DFT results

[DFT (r2SCAN)] MgAg3Al2 (P4/mmm): energy above the hull (EAH) = 56 meV atom⁻¹, cohesive energy = 2.98 eV/atom, density of states at the Fermi energy = 0.23 per eV per atom, unrenormalized Sommerfeld coefficient γ_0 = 3.24 mJ/(mol K²), calculated density = 6.66 g/cm^3
[r2SCAN+U] MnNbO3 (P-1): heat capacity C_v at 50 K = 12.0 J/(mol K), heat capacity C_v at 100 K = 39.0 J/(mol K), heat capacity C_v at 200 K = 78.0 J/(mol K), heat capacity C_v at 298 K = 98.0 J/(mol K), heat capacity C_v at 600 K = 116.5 J/(mol K), heat capacity C_v at 1000 K = 121.5 J/(mol K)